Calculated properties

* Lu₄HfO₈ (Cmc2₁): r²SCAN density 8.46 g/cm³, energy above competing phases 52 meV/atom, cohesive energy 7.37 eV/atom